PET-OMAD-S (machine-learned potential) run on trigonal In₂GaN₃ (space group P3m1, #156) finished: unit-cell volume (Z = 1) = 84.84 Å³
r2SCAN+rVV10 run on rhombohedral ordered Cd₀.₈Zn₀.₂Se (space group R3m, #160) finished: volume of the unit cell (hexagonal axes) = 814.8 Å³, number of atoms in the cell = 30
PBEsol run on trigonal GeSiCSn (space group P3m1, #156) finished: unit cell volume = 208.5 Å³, number of formula units Z = 3
r²SCAN run on rhombohedral Ca₂Pd₃As (space group R-3m, #166) finished: volume of the conventional unit cell (hexagonal axes) = 337.9 Å³, number of formula units Z = 3
PBE run on Sc3HgN (space group Pm-3m) finished: unit cell volume = 87.85 Å³, number of atoms in the cell = 5, volume per atom = 17.57 Å³
PBEsol run on orthorhombic ThCoGa₄ (space group Cmcm, #63) finished: unit cell volume = 414.3 Å³, number of atoms in the cell = 24
PET-OMat-S (machine-learned potential) run on Ga3Al2P4Sb (space group Imm2) finished: volume of the conventional unit cell = 450.4 Å³, number of formula units Z = 2
r²SCAN run on CaY2Te2Br4 (space group C2/m) finished: cell volume (Z = 2) = 650.3 Å³, volume per atom = 36.13 Å³
r2SCAN+U run on cubic Li₄CoF₇ (space group F-43m, #216) finished: unit cell volume = 559.7 Å³, number of formula units Z = 4
r2SCAN+U run on Cs2LiMnO4 (space group Cmc21) finished: unit-cell volume (Z = 4) = 593.0 Å³, volume per atom = 18.53 Å³
r²SCAN run on tetragonal RbInSi₂S₆ (space group I4/mcm, #140) finished: volume of the unit cell = 1188 Å³, number of formula units Z = 4, volume per atom = 29.70 Å³
MS1 run on cubic CrFe₄Pd (space group F-43m, #216) finished: cell volume = 306.4 Å³, number of atoms in the cell = 24, volume per atom = 12.77 Å³
r²SCAN run on hexagonal KTaSi₃O₉ (space group P-6c2, #188) finished: unit cell volume (28 atoms) = 392.0 Å³
HSE06+D3(BJ) run on trigonal TiPtS₄ (space group P-3m1, #164) finished: unit cell volume (Z = 1) = 107.9 Å³
r2SCAN+rVV10 run on tetragonal Ag₂CuAsSe₄ (space group I-4, #82) finished: unit cell volume (16 atoms) = 383.2 Å³, volume per atom = 23.95 Å³
r²SCAN run on tetragonal Ba₃Ho₂O₆ (space group I4/mmm, #139) finished: cell volume V (22 atoms) = 406.8 Å³, volume per atom = 18.49 Å³
r²SCAN run on tetragonal CrAl₂ (space group I4/mmm, #139) finished: unit cell volume = 84.66 Å³, number of formula units Z = 2
vdW-DF2 run on RuPt3 (space group Cmmm) finished: cell volume = 134.3 Å³, number of atoms in the cell = 8
MACE-MPA-0 (machine-learned potential) run on rhombohedral LaBiIn₂O₆ (space group R32, #155) finished: unit-cell volume (hexagonal axes, Z = 3) = 431.2 Å³, volume per atom = 14.37 Å³
r²SCAN run on SiO2 (space group P21) finished: volume of the conventional unit cell = 292.3 Å³, number of formula units Z = 6, volume per atom = 16.24 Å³
r²SCAN run on rhombohedral Mg₂Sn₅Te₈ (space group R-3m, #166) finished: cell volume (hexagonal axes, Z = 3) = 1502 Å³
PBEsol run on cubic Ru₇Cu (space group Fm-3m, #225) finished: unit-cell volume (32 atoms) = 422.7 Å³
HSE06 run on orthorhombic ZrSn (space group Cmcm, #63) finished: conventional cell volume (Z = 4) = 182.1 Å³
LDA run on tetragonal ordered CdS₀.₂₅Se₀.₂₅Te₀.₅ (space group I-42m, #121) finished: unit cell volume = 472.6 Å³, number of atoms in the cell = 16